Simulation summary

r2SCAN predicts that La2NiPtN (P21/m) has a shear modulus of 23.8 GPa, a Young's modulus of 66.2 GPa, a Poisson ratio of 0.39, a density of 8.99 g/cm³, a hydrostatic bulk modulus of 99.4 GPa and a universal anisotropy index of 0.73. r2SCAN predicts that Mn₃B (Cmcm) has a bulk modulus of 112 GPa.